DFT results

* GaPSeS3 (space group P1), Ga vacancy: r2SCAN with HSE06 band edges (remark: further charges may be stable) N_unpaired (q = +3) 0.00, N_unpaired (q = +1) 0.00, N_unpaired (q = -1) 0.00, N_unpaired (q = -2) 1, N_unpaired (q = -3) 0.00
* Zr₃Ta₂C₅ (space group #166): r2SCAN meta-GGA phonon free energy Fph(50 K) 69 meV atom⁻¹, phonon free energy Fph(100 K) 68 meV atom⁻¹, phonon free energy Fph(200 K) 60 meV atom⁻¹, phonon free energy Fph(298 K) 44 meV atom⁻¹, phonon free energy Fph(600 K) -39 meV atom⁻¹, phonon free energy Fph(1000 K) -203 meV atom⁻¹